Computed values

VWC2 in P63/mmc, (20-21) surface by r2SCAN → E_surf 2.83 J m-2